First-principles data

[SevenNet-0 (machine-learned potential)] ZnTa2O6 (P42/mnm): conventional cell volume = 213.3 Å³, number of atoms in the cell = 18
[r2SCAN] Cr₃MnO₈ (Cm): unit cell volume (24 atoms) = 260.1 Å³